Computed values

tantalum copper sulfide (TaCuS2) (space group P63mc, hexagonal)
functional: vdW-DF-cx
conventional cell volume (Z = 2): 128.6 Å³

silver gold silicide (Ag5Au3Si2) (space group Pmma, orthorhombic)
functional: r2SCAN
cell volume: 1438 Å³
number of atoms in the cell: 80

cinnabar-type mercuric selenide
functional: PET-MAD-S 1.6+D3(BJ) (machine-learned potential)
conventional cell volume (6 atoms): 160.2 Å³

tantala (Ta2O5) (space group Pmmn, orthorhombic)
functional: PET-MAD-S 1.6 (machine-learned potential)
cell volume: 193.3 Å³
number of formula units Z: 2

ZrTa4N6 (space group P6322)
functional: r2SCAN
volume of the conventional unit cell: 249.3 Å³
number of atoms in the cell: 22
volume per atom: 11.33 Å³

Sc4Pd2ZnAl intermetallic (space group R-3m, rhombohedral)
functional: r2SCAN
conventional cell volume (hexagonal axes): 443.5 Å³
number of atoms in the cell: 24

Th3Cu4Sn4 intermetallic (space group Immm, orthorhombic)
functional: PBEsol
cell volume: 469.3 Å³
number of formula units Z: 2

AgCd intermetallic (space group P-62m, hexagonal)
functional: r2SCAN
conventional cell volume (18 atoms): 339.3 Å³
volume per atom: 18.85 Å³

scandium vanadium oxide (Sc2VO5) (space group Cmcm, orthorhombic)
functional: HSE06
cell volume V (Z = 4): 390.1 Å³

MgCr(BO3)2 (space group R-3, rhombohedral)
functional: PBE
conventional cell volume (hexagonal axes, 30 atoms): 271.5 Å³

TiTa7 intermetallic (space group P4/mmm, tetragonal)
functional: EAM (force field)
unit-cell volume: 143.7 Å³
number of formula units Z: 1

indium selenide (In6Se7) (space group P21/m, monoclinic)
functional: LDA
volume of the conventional unit cell (26 atoms): 641.9 Å³